[PET-OMat-S (machine-learned potential)] Zr₅S₄ (space group I4/m, tetragonal), at 20 GPa: V/N = 17.4 A^3/atom
[DFT (r2SCAN)] Lu₄Ba₃O₉ (space group R32, rhombohedral), (0001)-plane biaxial strain: +2% (remark: doubtful: two programs disagree under PBEsol): ΔE vs. the undeformed cell = 10.35 meV/atom